1. inverse spinel magnesium orthostannate in #74, calculated at 600 K: r²SCAN median free path (heat carriers) 46 nm, median speed (heat carriers) 3.9 km/s, median lifetime (heat carriers) 11 ps
2. cubic Li₄(BH₄)(NH₂)₃ in #199: r²SCAN largest Pockels coefficient 0.12 pm/V, largest n3r 0.50 pm/V, largest n3r over the permittivity along the field 0.09 pm/V, refractive index 1.593
3. cubic LiNi₂Si in #225: PBEsol density of states within about 0.2 eV of the Fermi level 0.575 states/eV per atom, mean Fermi velocity 5.127 10⁵ m/s, Drude plasma energy (mean over directions) 6.957 eV, resistivity times mean free path, ρλ (mean over directions) 6.257 10⁻¹⁶ Ω m²
4. monoclinic Ba₂SrAl₂As₄ in #12: PBEsol (remark: doubtful: the gap is so narrow that the bands may be crossed or inverted) calculated smallest direct gap 0.146 eV